Calculated properties

DFT-PBE gives CeTe (cerium monotelluride) [Fm-3m] a cell volume of 259.2 Å³ and a number of formula units Z of 4.